First-principles data

trigonal Si5C [P3m1] by HSEsol -> volume 16.4 Å³/atom